PBE+SOC run on Al1 Sb1 finished: unit-cell volume = 242.2 Å³, number of atoms in the cell = 8, volume per atom = 30.27 Å³
MACE-MPA-0 (machine-learned potential) run on Ir8 Ru1 (space group I4/mmm, tetragonal) finished: unit-cell volume = 257.7 Å³, number of atoms in the cell = 18, volume per atom = 14.32 Å³
r2SCAN run on Mo36 N19 (space group C2/m, monoclinic) finished: unit-cell volume (Z = 2) = 1306 Å³, volume per atom = 11.87 Å³
PET-OMat-S (machine-learned potential) run on delta′-NbN (space group P63/mmc, hexagonal) finished: unit-cell volume (Z = 2) = 43.72 Å³, volume per atom = 10.93 Å³
HSE06 run on Cd5 Hg1 Se3 Te3 (space group Pm, monoclinic) finished: unit-cell volume = 385.8 Å³, number of formula units Z = 1
r2SCAN run on Fe16 Ga1 In1 (space group C2/m, monoclinic) (remark: doubtful) finished: unit-cell volume = 446.3 Å³, number of formula units Z = 2
r2SCAN run on FePd2Au (space group I4/mmm) finished: unit-cell volume = 120.2 Å³, number of formula units Z = 2
PBEsol run on Sc6RuSe2 (space group P-62m) finished: unit-cell volume (Z = 1) = 173.8 Å³, volume per atom = 19.31 Å³